First-principles data

ordered Ba0.25Sr0.75O (space group Pm-3m, #221), calculated at 300 K / DFT (r2SCAN) / cubic anharmonic force as a percentage of the harmonic force at classical thermal displacements: 16 / Γ_4ph as a percentage of Γ_total for heat-carrying phonons: 16 / Wigner coherence term as a percentage of total κ_L: 8
Na2ZrSe3 (space group C2/m, #12) / DFT (r2SCAN) / average phonon frequency of the Na atoms: 150 1/cm / average phonon frequency of the Zr atoms: 139 1/cm / average phonon frequency of the Se atoms: 134 1/cm
YCu2Br6 (space group C2/c, #15) / r2SCAN+U+rVV10 / Cu–Br nearest-neighbor distance: 2.36 Å / Y–Br nearest-neighbor distance: 2.77 Å
K2(OH)Br (space group P21/m), H vacancy / r2SCAN with HSE06 band edges (remark: further charges may be stable) / PL FWHM (300 K, hole capture, initial charge -1): 0.57 eV
Ra2CaPuO6 (space group C2/m, #12) / r2SCAN+U / net magnetic moment μ: 0.00 μB per atom
CdGa4P4S (space group R3m, #160), In_Cd / r2SCAN with HSE06 band edges (remark: further charges may be stable) / charge-state transition level (+1/-1) referenced to the VBM: 1.98 eV / charge-state transition level (+1/-1) under the CBM: 0.38 eV
KAl2(PO4)2F·4H2O (space group Pba2, #32) / r2SCAN+rVV10 and r2SCAN (remark: signs depend on the cell's orientation) / piezoelectric charge coefficient d15: -13.8 pC/N / piezoelectric charge coefficient d24: -20.8 pC/N / piezoelectric charge coefficient d31: -1.7 pC/N / piezoelectric charge coefficient d32: 1.6 pC/N / piezoelectric charge coefficient d33: -7.1 pC/N
Co3Al4 (space group R-3m, #166) / DFT (r2SCAN) / Néel transition temperature: 55 K / T_MF: 81 K / Curie–Weiss θ: 79 K / magnon bandwidth W: 103 meV
ZrSnBr6 (space group C2/m, #12) / r2SCAN+rVV10 shifted to the HSE06 gap / calculated excess of the optical onset over the energy gap: 0.03 eV / optical absorption edge at 10 μm⁻¹ (direct transitions only): 2.66 eV / direct absorption coefficient at 589 nm: 0.00 per μm / photovoltaic efficiency limit of a 0.5 μm film from direct optical transitions: 10.9 %
Cs2Ag2NpTe4 (space group C2/m, #12) / r2SCAN+rVV10 / average partial charge on cesium by Bader partitioning: 0.76 e / average partial charge on silver by Bader partitioning: 0.10 e / average partial charge on neptunium by Bader partitioning: 1.71 e / average partial charge on tellurium by Bader partitioning: -0.86 e
BaZrHf2O7 (space group C2, #5) / SCAN+rVV10 / harmonic mean of the directional hole effective masses: 2.018 m₀
U2Cu4As5 (space group I4/mmm) / DFT (r2SCAN) / U spin moment magnitude (with SOC): 2.07 μB
ordered Cs0.5Na0.5AgSe (space group P-3m1, #164) / hybrid DFT (HSE06) / calculated bandgap: 1.15 eV
InGeO3 (space group P-31m) / hybrid DFT (HSE06) / calculated bandgap: 2.74 eV
IrCo2AgAl4 (space group C2/m, #12), C2/m configuration / hybrid DFT (HSE06) / electronic DOS in a window of about ±0.4 eV centered on the Fermi energy: 0.280 states/eV per atom
In3Ga2AlP2As4 (space group P1) / DFT-PBEsol / electron effective mass: 0.05 m₀
AlN glass, As_Al / hybrid DFT (HSE06) (remark: this method missed its lab check in oxides; a learned potential made the glass) / trap level σ over sites (vertical transition +1 → 0, energies from E_v): 0.40 eV / trap level σ over sites (vertical transition -1 → 0, energies from E_v): 0.56 eV
ScRhAu2 (space group I4/mmm, #139) / DFT (r2SCAN) / ħω_p (intraband, unscreened): 3.56 eV / minimum unscreened plasma energy over polarizations: 2.95 eV / lowest bulk plasmon energy: 6.55 eV / solar absorptance α_s (opaque): 45 % / luminous transmittance of a 10 nm thick film: 19 % / hyperbolic bandwidth: 0.00 eV
Ba5SrTiO8 (space group Immm, #71) / rigid-ion Morse (force field) (remark: doubtful: the cell and its end members may not have kept one structure) / energy relative to the composition-weighted average of Sr6TiO8 and Ba6TiO8 in their Fm-3m forms: 7.749 meV atom⁻¹
Sr0.5Pb0.5Zr0.75Ti0.25O3–CaZr0.75Hf0.25O3 heterointerface grown on Sr0.5Pb0.5Zr0.75Ti0.25O3(001) / a dielectric-dependent hybrid with spin–orbit coupling / valence-band edge of Sr0.5Pb0.5Zr0.75Ti0.25O3 above that of CaZr0.75Hf0.25O3: 1.225 eV / calculated band gap of Sr0.5Pb0.5Zr0.75Ti0.25O3: 3.391 eV / calculated band gap of CaZr0.75Hf0.25O3: 6.142 eV
Cu2Au7 (space group P-62m, #189) / DFT (r2SCAN) / Cu–Au nearest-neighbor distance: 2.65 Å / d_NN(Au–Au): 2.82 Å
ZnIr2Se4 (space group Fd-3m, #227), p-type carriers / HSE06 with spin–orbit coupling / Seebeck coefficient α for a doping density of 1e+18/cm³ at room temperature: 684 uV/K / Seebeck coefficient α for a doping density of 1e+19/cm³ at room temperature: 487 uV/K / Seebeck coefficient α for a doping density of 1e+20/cm³ at room temperature: 295 uV/K / Seebeck coefficient α for a doping density of 1e+21/cm³ at room temperature: 130 uV/K
InAl2Te3 (space group C2/m, #12) / HSE06+D3(BJ) / frequency of the lowest Γ-point optical mode (negative values denote imaginary frequencies): 38.75 1/cm
wurtzite-kesterite Ag2ZnSiS4 / DFT (r2SCAN) (remark: signs depend on the cell's orientation) / e11 component of the piezoelectric stress tensor: -0.33 C/m² / e12 component of the piezoelectric stress tensor: 0.20 C/m² / e13 component of the piezoelectric stress tensor: 0.20 C/m² / e15 component of the piezoelectric stress tensor: 0.00 C/m² / e24 component of the piezoelectric stress tensor: -0.01 C/m² / e26 component of the piezoelectric stress tensor: 0.17 C/m²